rhombohedral CaSrNaKI$_{6}$ [No. 146] by TPSS → computed band gap E$_{g}$ 4.4 eV
triclinic V$_{2}$HfScO$_{6}$ [No. 1] by HSE06 → computed band gap E$_{g}$ 1.7 eV